First-principles data

AgCu2PdCl8 in #10 by r2SCAN+U+rVV10 → calculated smallest direct gap 0.11 eV
CsV2AsO8 in #147 by hybrid DFT (HSE06) → calculated band gap E_g 4.23 eV
KCu5V3O13 in #2 by r2SCAN+U → electron occupation of the 2p subshell per oxygen atom 4.9, normalized first moment of the occupied O 2p projected density of states about the VBM -2.77 eV
Ni3InTe2 in #139 by DFT (r2SCAN) → L* 78, a* coordinate in CIELAB color space 0.00, CIELAB b* 1, CIELAB chroma C* 1
NiSbTe in #31 by DFT (r2SCAN) → atomic volume 22.0 Å^3/atom
film of Hf5Ga3 on boron arsenide (001) by r2SCAN with HSE06 band edges (remark: this method failed its lab check) → Φ_Bn 0.80 eV, Φ_Bp 0.96 eV
LaPdSb2 in P4/nmm by PBEsol + SOC → resistivity ρ_a at T = 300 K 82 μΩ cm, electrical resistivity along the c axis at 300 K 260 μΩ cm
β-dilithium sulfate by DFT (r2SCAN) → electron Fröhlich parameter α_e 2.44, binding energy of the electron polaron 206 meV, e⁻ polaron eff. mass 1.0 m₀, average LO phonon energy 82 meV
Fr3LaF6 in #12 by DFT (r2SCAN) → hole effective mass m_h* at 4° from the (100) normal 2.5 m₀, hole mass along the b-axis 3.0 m₀, effective hole mass along a direction tilted 4° from the c axis 3.3 m₀
stannite-type CZGeSe, Li_{Zn} defect, Δμ at the growth limit of lowest defect ΔH_f by r2SCAN with HSE06 band edges → defect formation enthalpy with the Fermi energy at midgap 0.17 eV
C8H8Br2 in #14 by r2SCAN+rVV10 → n-type DOS effective mass 1.9 m₀, N_c at 300 K 6.4e+19 cm⁻³, splitting between the lowest and second-lowest conduction bands 0.12 eV, hole effective mass m_p* 4.7 m₀, m_h* (DOS) 9.7 m₀, N_V (300 K) 7.6e+20 cm⁻³
ScMg3Rh3 in #65 by DFT (r2SCAN) → volume-normalised absorption cross-section of a small spherical particle in water over 400–700 nm 20 μm²/μm³, volume-normalised absorption cross-section of a small spherical particle in water over 700–1350 nm 7.5 μm²/μm³